compound & symmetry & functional & remark & result \\
\hline
potassium digermanate & P1 & r2SCAN meta-GGA & - & unit-cell volume (Z = 2) 313.6 Å³ \\
Y2AuZn3 & Fmmm & r2SCAN meta-GGA & - & unit-cell volume (48 atoms) 971.5 Å³ \\
TiBrCl & F-43m & PET-OMat-S (machine-learned potential) & - & unit-cell volume (Z = 4) 273.6 Å³; volume per atom 22.80 Å³ \\
BaRuGe3 & I4mm & r2SCAN meta-GGA & - & unit-cell volume (Z = 2) 214.1 Å³ \\
europium telluride & Fm-3m & MACE-MPA-0 (machine-learned potential) & - & unit-cell volume 277.9 Å³; number of atoms in the cell 8; volume per atom 34.74 Å³ \\
barium hexafluorostannate & R-3m & HSE06 hybrid DFT & - & unit-cell volume (hexagonal axes) 370.5 Å³; number of atoms in the cell 24 \\
Be3ZnO4 & I-42m & r2SCAN meta-GGA & - & unit-cell volume 126.7 Å³; number of formula units Z 2 \\
CaPd2In & Fm-3m & GGA-PBE & - & unit-cell volume 313.6 Å³; number of formula units Z 4 \\
Li3Pt3Ca5Sr & Cm & r2SCAN meta-GGA & - & unit-cell volume 683.1 Å³; number of formula units Z 2 \\
Li6SiCrO8 & Pm & GGA-PBE & doubtful & unit-cell volume 169.2 Å³; number of formula units Z 1 \\
Ga2Ni9Nb & P4/mmm & PET-OMat-S (machine-learned potential) & - & unit-cell volume 140.7 Å³; number of formula units Z 1 \\
Ni3TiY4O12 & P-1 & GGA-PBE & - & unit-cell volume (Z = 1) 221.7 Å³; volume per atom 11.08 Å³ \\